Computed values

Crystal & Symmetry & System & measured & Functional & K_0 [GPa] \\
\hline
wurtzite CdTe & P63mc & at 4.5 GPa & CdTe (4-coordinated) at ambient pressure: bulk modulus 42 GPa & PBEsol & 62 \\